rhombohedral Zr3HfSc4N8 (space group R-3m, rhombohedral) | DFT (r2SCAN) | daylight through a 10 nm film: 90 % | width of hyperbolic range: 0.00 eV | mean interband ε2 from 800 to 2500 nm: 1.5
tetragonal ordered Hf0.2Zr0.8N (space group I4/m, tetragonal) | DFT (r2SCAN) | daylight through a 10 nm film: 65 % | width of hyperbolic range: 0.00 eV | mean interband ε2 from 800 to 2500 nm: 8.4
rhombohedral ZrMgP2 (space group R-3m, rhombohedral) | DFT (r2SCAN) | daylight through a 10 nm film: 44 % | width of hyperbolic range: 0.00 eV | mean interband ε2 from 800 to 2500 nm: 7.9
monoclinic KN2H6S (space group C2/c, monoclinic) | r²SCAN+rVV10 | daylight through a 10 nm film: 99 % | width of hyperbolic range: 1.95 eV | mean interband ε2 from 800 to 2500 nm: 0.00